Computed values

formula & space group & method & result \\
\hline
TlCuMnCl6 (thallium copper manganese chloride) & #5 & r²SCAN+U+rVV10 & mean Bader basin volume V_Bader of Tl 31.5 Å³; mean Bader basin volume V_Bader of Cu 10.8 Å³; mean Bader basin volume V_Bader of Mn 9.7 Å³; mean Bader basin volume V_Bader of Cl 29.6 Å³ \\
Cr3RhN (chromium rhodium nitride) & #221 & r2SCAN & mean Bader basin volume V_Bader of Cr 10.2 Å³; mean Bader basin volume V_Bader of Rh 20.6 Å³; mean Bader basin volume V_Bader of N 9.2 Å³ \\
CuNbO3 (copper niobium oxide) & #2 & r2SCAN & mean Bader basin volume V_Bader of Cu 13.1 Å³; mean Bader basin volume V_Bader of Nb 9.3 Å³; mean Bader basin volume V_Bader of O 13.3 Å³ \\
Pd3Cd2In2 & R-3m & r2SCAN & mean Bader basin volume V_Bader of Pd 19.0 Å³; mean Bader basin volume V_Bader of Cd 20.0 Å³; mean Bader basin volume V_Bader of In 17.5 Å³ \\
intermetallic RhPd14Cu & #38 & r2SCAN & mean Bader basin volume V_Bader of Rh 15.0 Å³; mean Bader basin volume V_Bader of Pd 15.0 Å³; mean Bader basin volume V_Bader of Cu 11.3 Å³ \\
intermetallic La6Co2Ga & #71 & r2SCAN & mean Bader basin volume V_Bader of La 28.7 Å³; mean Bader basin volume V_Bader of Co 22.7 Å³; mean Bader basin volume V_Bader of Ga 33.8 Å³ \\
intermetallic BaAg2Sn & #166 & r2SCAN & mean Bader basin volume V_Bader of Ba 30.2 Å³; mean Bader basin volume V_Bader of Ag 25.6 Å³; mean Bader basin volume V_Bader of Sn 33.0 Å³ \\
CsNa2BiCl6 (cesium sodium bismuth chloride) & #146 & r²SCAN+rVV10 & mean Bader basin volume V_Bader of Cs 38.7 Å³; mean Bader basin volume V_Bader of Na 9.2 Å³; mean Bader basin volume V_Bader of Bi 21.5 Å³; mean Bader basin volume V_Bader of Cl 35.1 Å³ \\
intermetallic Y3NiSn3 & #12 & r2SCAN & mean Bader basin volume V_Bader of Y 17.6 Å³; mean Bader basin volume V_Bader of Ni 19.4 Å³; mean Bader basin volume V_Bader of Sn 33.0 Å³ \\
intermetallic La3Zn & #123 & r2SCAN & mean Bader basin volume V_Bader of La 33.5 Å³; mean Bader basin volume V_Bader of Zn 29.0 Å³ \\
intermetallic Ba3Pd4Zn2 & #12 & r2SCAN & mean Bader basin volume V_Bader of Ba 27.9 Å³; mean Bader basin volume V_Bader of Pd 27.8 Å³; mean Bader basin volume V_Bader of Zn 18.9 Å³ \\
Ba4LaMn3O12 (barium lanthanum manganese oxide) & #166 & r²SCAN+U & mean Bader basin volume V_Bader of Ba 23.2 Å³; mean Bader basin volume V_Bader of La 17.6 Å³; mean Bader basin volume V_Bader of Mn 6.6 Å³; mean Bader basin volume V_Bader of O 13.5 Å³ \\
La5O10Se2Br3 & #12 & r2SCAN & mean Bader basin volume V_Bader of La 19.1 Å³; mean Bader basin volume V_Bader of Se 15.7 Å³; mean Bader basin volume V_Bader of Br 37.6 Å³; mean Bader basin volume V_Bader of O 14.3 Å³ \\
intermetallic Sc4RuIn3 & #123 & r2SCAN & mean Bader basin volume V_Bader of Sc 12.5 Å³; mean Bader basin volume V_Bader of Ru 25.9 Å³; mean Bader basin volume V_Bader of In 30.2 Å³ \\
Ti6VSb2 & P-62m & r2SCAN & mean Bader basin volume V_Bader of Ti 13.3 Å³; mean Bader basin volume V_Bader of V 22.7 Å³; mean Bader basin volume V_Bader of Sb 29.8 Å³ \\
TlPuSn2Cl8 & P-1 & r²SCAN+U & mean Bader basin volume V_Bader of Tl 33.5 Å³; mean Bader basin volume V_Bader of Pu 20.9 Å³; mean Bader basin volume V_Bader of Sn 26.1 Å³; mean Bader basin volume V_Bader of Cl 33.9 Å³ \\
SrCr2Se4O12 & #10 & r²SCAN+U & mean Bader basin volume V_Bader of Sr 17.4 Å³; mean Bader basin volume V_Bader of Cr 7.7 Å³; mean Bader basin volume V_Bader of Se 14.6 Å³; mean Bader basin volume V_Bader of O 14.5 Å³ \\
intermetallic RhPd2Sn2 & #36 & r2SCAN & mean Bader basin volume V_Bader of Rh 17.8 Å³; mean Bader basin volume V_Bader of Pd 17.2 Å³; mean Bader basin volume V_Bader of Sn 16.9 Å³ \\
RuCs2Te3O12 & #166 & r2SCAN & mean Bader basin volume V_Bader of Cs 33.2 Å³; mean Bader basin volume V_Bader of Ru 10.6 Å³; mean Bader basin volume V_Bader of Te 8.6 Å³; mean Bader basin volume V_Bader of O 13.5 Å³ \\
Rb2LiErCl6 (rubidium lithium erbium chloride) & #225 & r²SCAN+rVV10 & mean Bader basin volume V_Bader of Rb 28.4 Å³; mean Bader basin volume V_Bader of Li 3.5 Å³; mean Bader basin volume V_Bader of Er 13.7 Å³; mean Bader basin volume V_Bader of Cl 31.8 Å³ \\
intermetallic LaYCo3 & #63 & r2SCAN & mean Bader basin volume V_Bader of La 21.8 Å³; mean Bader basin volume V_Bader of Y 17.7 Å³; mean Bader basin volume V_Bader of Co 20.3 Å³ \\
intermetallic PuGa2 & #191 & r2SCAN & mean Bader basin volume V_Bader of Pu 21.8 Å³; mean Bader basin volume V_Bader of Ga 19.6 Å³ \\
WCrLa3O6S3 & #176 & r2SCAN & mean Bader basin volume V_Bader of La 18.1 Å³; mean Bader basin volume V_Bader of Cr 9.0 Å³; mean Bader basin volume V_Bader of W 9.2 Å³; mean Bader basin volume V_Bader of O 12.4 Å³; mean Bader basin volume V_Bader of S 22.7 Å³ \\
intermetallic Hf4Co3Ni & #166 & r2SCAN & mean Bader basin volume V_Bader of Hf 14.2 Å³; mean Bader basin volume V_Bader of Co 17.7 Å³; mean Bader basin volume V_Bader of Ni 17.4 Å³ \\